Simulation summary

FrCoCl3 (P63/mmc) / r2SCAN+U+rVV10 / electron band mass 34.00 mₑ
K2PmYS4 (P2/m) / r2SCAN+rVV10 / electron band mass 0.60 mₑ
Rb2TlNO4 (Imm2) / mBEEF / electron band mass 0.93 mₑ
ordered NaBr0.2Cl0.8 (R-3m) / r²SCAN / electron band mass 0.40 mₑ
Cd4Mg2SeTe5 (Cm), lattice fixed to that of Hg4Mg2SeTe5 / GGA-PBEsol / electron band mass 0.09 mₑ
C14H14N4O6 (P-1), under 1 GPa / rVV10 / electron band mass 3.65 mₑ
ZrTeFI (R3m), on the lattice of ZrTeHI / HLE17 / electron band mass 0.88 mₑ
HfSi2O6 (C222), under 5 GPa / optB88-vdW / electron band mass 0.55 mₑ
CsLi2Cl3 (Pbcn) / r2SCAN+rVV10 / electron band mass 0.43 mₑ
AcCd2BiO6 (R3), biaxially strained by -1.2% in the (0001) plane / GGA-PBEsol / electron band mass 0.25 mₑ
NaAuSe (Cmcm) / GGA-PBEsol (remark: doubtful: it relaxed to a cell whose proportions differ from the given one's by over 8%) / electron band mass 0.33 mₑ
Ra3ThS7 (Imm2) / r2SCAN+rVV10 / electron band mass 0.61 mₑ
GaSe2 (P-1) / r2SCAN+rVV10 / electron band mass 0.31 mₑ
ordered Hf0.25Zr0.75O2 (I-42m) / r²SCAN / electron band mass 0.93 mₑ
pyrite-type SiN2, biaxially strained by +1.2% in the (001) plane / mBJ / electron band mass 0.61 mₑ
C6H12N2PdS4 (P-1), under 4.5 GPa / r2SCAN+rVV10 (remark: doubtful) / electron band mass 2.39 mₑ
La2CrCoO6 (R-3) / HSE / electron band mass 1.53 mₑ
K2Na2PdPtAs4 (C2/m) / WC / electron band mass 0.28 mₑ
Sr2Ti6O11N2 (Cm) / r²SCAN / electron band mass 2.20 mₑ
C7H3ClN2O2 (P-1), biaxially strained by +2.25% in the (001) plane / rVV10 (remark: doubtful) / electron band mass 6.94 mₑ
Cd3HgS2Se2 (R3m) / r²SCAN / electron band mass 0.08 mₑ
Ba5Bi2O2 (P4/mmm) / r²SCAN / electron band mass 0.22 mₑ
RhSbF6 (Fm-3m) / r²SCAN / electron band mass 0.73 mₑ
CH7P7O4 (Pc), under 3 GPa / HSE06+D3(BJ) (remark: doubtful) / electron band mass 1.85 mₑ